Simulation summary

We ran r2SCAN + spin-orbit coupling on conduction-band electrons in Mg2Bi3Sb3O14 (space group R-3m) and found that its thermopower at 600 K for a doping level of 1e+18 cm⁻³ is -604 uV/K, its thermopower at 600 K for a doping level of 1e+19 cm⁻³ is -408 uV/K, its thermopower at 600 K for a doping level of 1e+20 cm⁻³ is -225 uV/K and its thermopower at 600 K for a doping level of 1e+21 cm⁻³ is -102 uV/K.

When electrons in ZnAlSbTe (space group R3m) is calculated with HSE06 + spin-orbit coupling, the thermopower at 600 K for a doping level of 1e+18 cm⁻³ is -553 uV/K, the thermopower at 600 K for a doping level of 1e+19 cm⁻³ is -368 uV/K, the thermopower at 600 K for a doping level of 1e+20 cm⁻³ is -219 uV/K and the thermopower at 600 K for a doping level of 1e+21 cm⁻³ is -101 uV/K.